DFT results

HSE06 run on orthorhombic Np2O2Cl5 (Cmmm) finished: calculated E_g (one spin channel) = 3.77 eV
HSE06 run on Sr3Mn2GaO9 (P-3m1) finished: calculated E_g (one spin channel) = 1.99 eV
HSE06 run on trigonal CsCaMn2Br8 (P-3) finished: calculated E_g (one spin channel) = 5.59 eV
HSE06 run on CuPt2RhO6 (Cmmm) finished: calculated E_g (one spin channel) = 1.35 eV
HSE06 run on rhombohedral Ba2PdIr3O12 (R-3m) finished: calculated E_g (one spin channel) = 0.49 eV
HSE06 run on hexagonal Mg(BF4)3 (P63/m) finished: calculated E_g (one spin channel) = 11.40 eV
HSE06 run on tetragonal Sr3Ru2O7 finished: calculated E_g (one spin channel) = 1.46 eV
HSE06 run on 6H-perovskite Ba3FeIr2O9 finished: calculated E_g (one spin channel) = 4.05 eV
HSE06 run on cubic RbNa4Cu3F12 (Im-3) finished: calculated E_g (one spin channel) = 5.74 eV
HSE06 run on rhombohedral K6RuF12 (R-3) finished: calculated E_g (one spin channel) = 5.06 eV
HSE06 run on orthorhombic Mn2FeS4 (Imma) finished: calculated E_g (one spin channel) = 2.80 eV
HSE06 run on cubic KNpS3 (Pm-3m) finished: calculated E_g (one spin channel) = 3.39 eV
HSE06 run on FrNi(CO3)2 (R-3) finished: calculated E_g (one spin channel) = 5.44 eV
HSE06 run on monoclinic FrTi3F9 (C2/m) finished: calculated E_g (one spin channel) = 8.96 eV
HSE06 run on monoclinic Mn5S8 (C2/m) finished: calculated E_g (one spin channel) = 1.76 eV
HSE06 run on orthorhombic Sr4Ti4O11 (Amm2) finished: calculated E_g (one spin channel) = 3.98 eV
HSE06 run on rhombohedral Na3Ce3CrO8 (R-3m) finished: calculated E_g (one spin channel) = 5.01 eV
HSE06 run on rhombohedral TlBa7(BO3)6 (R-3) finished: calculated E_g (one spin channel) = 4.13 eV
HSE06 run on Y6Al3S14 (P3) finished: calculated E_g (one spin channel) = 3.49 eV
HSE06 run on trigonal CaPdAsO6 (P312) finished: calculated E_g (one spin channel) = 3.73 eV
HSE06 run on rhombohedral CoMnN2 (R3m) finished: calculated E_g (one spin channel) = 1.49 eV
HSE06 run on cubic Ag3HfF8 (Pm-3m) finished: calculated E_g (one spin channel) = 4.99 eV
HSE06 run on cubic Cu3Ru4O12 (Im-3) finished: calculated E_g (one spin channel) = 2.88 eV
HSE06 run on rhombohedral Ag6IF12 (R-3) finished: calculated E_g (one spin channel) = 3.48 eV
HSE06 run on CsMnS3 (P-1) finished: calculated E_g (one spin channel) = 2.86 eV
HSE06 run on tetragonal Ba4SrFe5O15 (P4/mmm) finished: calculated E_g (one spin channel) = 1.80 eV
HSE06 run on monoclinic Li3Cd2PtO6 (C2/m) finished: calculated E_g (one spin channel) = 3.98 eV
HSE06 run on orthorhombic YAm4O9 (Imm2) finished: calculated E_g (one spin channel) = 5.29 eV
HSE06 run on monoclinic Sr4CaYCu4Co2O14 (C2/m) finished: calculated E_g (one spin channel) = 1.22 eV
HSE06 run on cubic CoMn5S8 (F-43m) finished: calculated E_g (one spin channel) = 2.02 eV